* TlLaTe$_{2}$ (space group No. 166): DFT-r2SCAN cell volume V (hexagonal axes) 460.0 Å³, number of atoms in the cell 12
* LuRu$_{2}$ (space group No. 227): DFT-PBEsol cell volume V (24 atoms) 400.1 Å³
* TiPtCu$_{2}$ (space group No. 139): DFT-r2SCAN cell volume V 107.7 Å³, number of formula units Z 2
* AgCu$_{2}$Al$_{3}$ (space group No. 10): DFT-r2SCAN cell volume V 85.56 Å³, number of formula units Z 1